compound & symmetry & functional & result \\
\hline
Sr₂RuInN & No. 123 & r2SCAN & shear modulus 36.3 GPa; Young's modulus 92.6 GPa; Poisson ratio 0.28; density 5.87 g/cm³; hydrostatic bulk modulus 59.7 GPa; universal anisotropy index 4.7 \\
Sr₃Al₂O₆ & No. 205 & r²SCAN+rVV10 & shear modulus 55 GPa; Young's modulus 141 GPa \\